First-principles data

formula  space group  method  remark  result
amorphous Ta51Hf49 oxide  -  r2SCAN+rVV10  a learned potential made the glass  density 8.54 g/cm³
Cu2ZnBr4  I-42m  r2SCAN+rVV10  -  density 4.96 g/cm³; energy above competing phases 25 meV/atom; cohesive energy 2.88 eV/atom
Ti19O30  P1  r²SCAN  -  density 4.50 g/cm³; energy above competing phases 14 meV/atom; cohesive energy 6.74 eV/atom; states at Fermi level 0.18 per eV per atom
Ba3Sr2Ir  C2/c  r2SCAN+rVV10  -  density 4.33 g/cm³